compound & space group & system & theory & result \\
\hline
orthorhombic LiEuSb & Pnma, orthorhombic & (100) surface plane, top layer half a layer of Eu, then Li, Sb, Sb, Li, 2 Eu and Li & r2SCAN+rVV10 & on-site magnetic moment μ of the outermost Eu atoms 6.94 μ_B \\
RbCrV2O7 & P2/c & (100) surface, ending in half a plane of Rb over O & r2SCAN+U & on-site magnetic moment μ of the outermost Cr atoms 2.37 μ_B \\
Ni3Ir2 & R-3m & (01-15) surface, ending in Ni3Ir2 over Ni3Ir2 & r²SCAN & on-site magnetic moment μ of the outermost Ni atoms 0.93 μ_B; on-site magnetic moment μ of the outermost Ir atoms 0.44 μ_B \\
monoclinic Au₃F₈ & P2₁/c, monoclinic & (101̄) surface plane, top layer F, then AuF₂, F and Au & r2SCAN+rVV10 & on-site magnetic moment μ of the outermost Au atoms 0.02 μ_B \\
rhombohedral CuCoO₃ & R3̄, rhombohedral & (0001) surface plane, top layer Cu, then 3 O & r2SCAN+U & on-site magnetic moment μ of the outermost Cu atoms 0.68 μ_B \\
trigonal SrIr₂O₆ & P3̄1m, trigonal & (101̄1) surface plane, top layer 2 O, then Ir & r²SCAN & on-site magnetic moment μ of the outermost Ir atoms 0.56 μ_B \\
Co3InN & Pm-3m & (110) surface, ending in half a plane of Co over CoInN & r²SCAN & on-site magnetic moment μ of the outermost Co atoms 1.66 μ_B \\
K2NiF4-type Ba2RuO4 & I4/mmm & (101) surface, ending in half a plane of O over Ba & r²SCAN & on-site magnetic moment μ of the outermost Ru atoms 1.44 μ_B \\